rhombohedral Al3ZnHf2 (R-3m) was studied in DFT-r2SCAN, where its ε2^inter(3 eV) equals 20 and its ε2^inter(5 eV) equals 12.
Within r²SCAN+U, AgCuF4 (I4/mcm) is found to have an ε2^inter(3 eV) of 0.76 and an ε2^inter(5 eV) of 0.37.
Within DFT-r2SCAN, cubic GaPdRhHf (F-43m) is found to have an ε2^inter(3 eV) of 13 and an ε2^inter(5 eV) of 14.
Within DFT-r2SCAN, orthorhombic Pt2HfSc (Cmcm) is found to have an ε2^inter(0.5 eV) of 49, an ε2^inter(0.75 eV) of 42, an ε2^inter(1 eV) of 39, an ε2^inter(1.25 eV) of 33, an ε2^inter(1.5 eV) of 28 and an ε2^inter(2 eV) of 15.
Within DFT-r2SCAN, orthorhombic In3Mg2Sr (Cmcm) is found to have an ε2^inter(3 eV) of 9.9 and an ε2^inter(5 eV) of 3.0.
Within r²SCAN+rVV10, Y3Te2S (C2/m) is found to have an ε2^inter(0.5 eV) of 43, an ε2^inter(0.75 eV) of 26, an ε2^inter(1 eV) of 20, an ε2^inter(1.25 eV) of 14, an ε2^inter(1.5 eV) of 17 and an ε2^inter(2 eV) of 7.8.
rhombohedral ZnCu8Y3 (R3m) was studied in DFT-r2SCAN, where its ε2^inter(3 eV) equals 12 and its ε2^inter(5 eV) equals 6.8.
Within DFT-r2SCAN, orthorhombic GaHfScGe3 (Amm2) is found to have an ε2^inter(0.5 eV) of 52, an ε2^inter(0.75 eV) of 48, an ε2^inter(1 eV) of 35, an ε2^inter(1.25 eV) of 25, an ε2^inter(1.5 eV) of 22 and an ε2^inter(2 eV) of 23.
Within DFT-r2SCAN, monoclinic Zn3Au4Cu2 (C2/m) is found to have an ε2^inter(0.5 eV) of 84, an ε2^inter(0.75 eV) of 49, an ε2^inter(1 eV) of 36, an ε2^inter(1.25 eV) of 20, an ε2^inter(1.5 eV) of 10 and an ε2^inter(2 eV) of 6.0.
hexagonal Sn2In3Rh6B2 (P-62m) was studied in DFT-r2SCAN, where its ε2^inter(3 eV) equals 12 and its ε2^inter(5 eV) equals 9.8.
Within DFT-r2SCAN, cubic FeTa (Pm-3m) is found to have an ε2^inter(0.5 eV) of 22, an ε2^inter(0.75 eV) of 23, an ε2^inter(1 eV) of 26, an ε2^inter(1.25 eV) of 30, an ε2^inter(1.5 eV) of 27 and an ε2^inter(2 eV) of 24.
Within DFT-r2SCAN, tetragonal SnGa3Ag4Ba2 (P-4m2) is found to have an ε2^inter(3 eV) of 5.7 and an ε2^inter(5 eV) of 5.2.